Calculated properties

GaO (space group I4/mmm, No. 139) | PBEsol+D3 | unit cell volume 110.7 Å³ | number of formula units Z 4
Li₂HgGaGeSb (space group P3m1, No. 156) | r²SCAN+D4 | unit cell volume 122.9 Å³ | number of formula units Z 1
NbVN (space group P31m, No. 157) | MACE-MPA-0 (machine-learned potential) | unit cell volume 109.9 Å³ | number of atoms in the cell 9 | volume per atom 12.21 Å³
In3AlSbAs3 (space group Amm2) | optPBE-vdW | unit cell volume 480.6 Å³ | number of atoms in the cell 16 | volume per atom 30.03 Å³
Sr₄NbSnTi₂O₁₂ (space group I4/mmm, No. 139) | GGA-PBE | unit cell volume 525.5 Å³ | number of formula units Z 2
Cu₂HgSnTe₂Se₂ (space group Fmm2, No. 42) | r²SCAN+rVV10 | unit cell volume 863.0 Å³ | number of atoms in the cell 32
CaNdScO₄ (space group Pnma, No. 62) | r²SCAN | unit cell volume (28 atoms) 376.0 Å³ | volume per atom 13.43 Å³
In₂BiSb₃Te₂ (space group P1, No. 1) | GGA-PBEsol | unit cell volume (Z = 1) 240.1 Å³
ZrTiO₄ (space group Cmmm, No. 65) | GGA-PBE | unit cell volume (12 atoms) 142.5 Å³ | volume per atom 11.87 Å³
Sc4Ni6Sn3Ge (space group Pm) | GGA-PBEsol | unit cell volume 222.9 Å³ | number of formula units Z 1 | volume per atom 15.92 Å³
LiMnNi4Ga2 (space group Pmmm) | r²SCAN | unit cell volume (8 atoms) 94.16 Å³ | volume per atom 11.77 Å³
La₂Ni₃Zn (space group R3̄m, No. 166) | r²SCAN | unit cell volume (hexagonal axes) 312.3 Å³ | number of atoms in the cell 18